the learned potential PET-MAD, at its own relaxed structure and not DFT's run on CaYF5 (space group Pnma) finished: volume after relaxation with a machine learning potential = 13.13 Å3/atom, ML-potential energy of formation for structures optimised with the same potential = -4.329 eV/atom, machine-learned force field energy above the hull of competing phases at MLFF-optimised geometries = 71 meV/atom